Computed values

According to r²SCAN, Ag2CdSiO4 (space group I-4) has a bulk modulus of 102 GPa.